Mg2Ba2P3 [C2/m, monoclinic] was studied in r2SCAN+rVV10, where its bulk modulus K equals 51 GPa.
Within r2SCAN+rVV10, Mg2Al2Te2S3 [P-3m1] is found to have a bulk modulus K of 36 GPa.
Within DFT (r2SCAN), Pd2PtSe3 [P42/mbc] is found to have a bulk modulus K of 109 GPa.
MoMnSe4 [P-6m2, hexagonal] was studied in r2SCAN+rVV10, where its bulk modulus K equals 42 GPa.
Sc8As3P3S [R-3m, rhombohedral] was studied in DFT (r2SCAN), where its bulk modulus K equals 92 GPa.
Within DFT (r2SCAN), K2ZrSi3O9 [P63/m] is found to have a bulk modulus K of 69 GPa.
PaBC [Cmcm, orthorhombic] was studied in DFT (r2SCAN), where its bulk modulus K equals 218 GPa.
Within rVV10, SnMo3S6Se2 [P3m1, trigonal] is found to have a bulk modulus K of 52 GPa.
HfBaAs2O8 [P-3m1, trigonal] was studied in CHGNet 0.3.0 (machine-learned potential), where its bulk modulus K equals 54 GPa.
Zn4BaGe3 [P4/mmm, tetragonal] was studied in DFT (r2SCAN), where its bulk modulus K equals 65 GPa.
AlIrRuSc [F-43m, cubic] was studied in DFT (r2SCAN), where its bulk modulus K equals 196 GPa.
Pt6Ni26Ge30BSb [Pm, monoclinic] was studied in DFT (r2SCAN), where its bulk modulus K equals 148 GPa.